Simulation summary

We ran PBE0 on the Sn–Sn complex (Sn$_{Si}$–Sn$_{Si}$) in low quartz (SiO$_{2}$) and found that its association energy (positive if bound) for Sn$_{Si}$ (q = 0) + Sn$_{Si}$ (q = 0) → (Sn$_{Si}$-Sn$_{Si}$) (q = 0) is -0.19 eV.